Calculated properties

Cu3Fe(CN)4 (space group #8)
functional: r2SCAN meta-GGA
conventional cell volume (24 atoms): 359.5 Å³

Sn4SSe7 (space group #6)
functional: PBE+D3(BJ)
volume of the unit cell: 302.8 Å³
number of formula units Z: 1
volume per atom: 25.23 Å³

ZrPd2In (space group #123)
functional: MACE-MPA-0 (machine-learned potential)
cell volume (4 atoms): 74.75 Å³

Zr2CO (space group I41/amd)
functional: r2SCAN meta-GGA
unit-cell volume: 202.1 Å³
number of atoms in the cell: 16

Au3BiS4 (space group #12)
functional: DFT (PBEsol)
unit cell volume: 327.4 Å³
number of atoms in the cell: 16

ZnBeO2 (space group #33)
functional: r2SCAN meta-GGA
unit cell volume (Z = 4): 144.5 Å³
volume per atom: 9.030 Å³

Sr2AlTaO6 (space group #123)
functional: HISS
conventional cell volume: 118.7 Å³
number of formula units Z: 1
volume per atom: 11.87 Å³

C6H6Cl2CuN4 (space group #4)
functional: r²SCAN+rVV10
cell volume: 418.4 Å³
number of atoms in the cell: 38
volume per atom: 11.01 Å³

NS (space group #14)
functional: rev-vdW-DF2
volume of the conventional unit cell: 128.3 Å³
number of formula units Z: 4

InSbTe3 (space group P21/m)
functional: MACE-MPA-0 (machine-learned potential)
unit cell volume: 358.5 Å³
number of atoms in the cell: 10

ordered Mg0.5Zn0.5Se (space group #122)
functional: r2SCAN meta-GGA
unit cell volume: 391.0 Å³
number of atoms in the cell: 16

K2TeBr4I2 (space group #12)
functional: HSE06 hybrid DFT
volume of the conventional unit cell (18 atoms): 711.4 Å³
volume per atom: 39.52 Å³

KTi2SbO6 (space group #25)
functional: r2SCAN meta-GGA
volume of the conventional unit cell (10 atoms): 132.2 Å³

(HCl)2(Br2) (space group #2)
functional: r²SCAN+rVV10
volume of the conventional unit cell (6 atoms): 137.2 Å³

Si7C (space group #215)
functional: optB88-vdW
conventional cell volume: 140.5 Å³
number of formula units Z: 1
volume per atom: 17.57 Å³

Ba3C (space group #193)
functional: PET-OMat-S (machine-learned potential)
volume of the unit cell (Z = 2): 380.8 Å³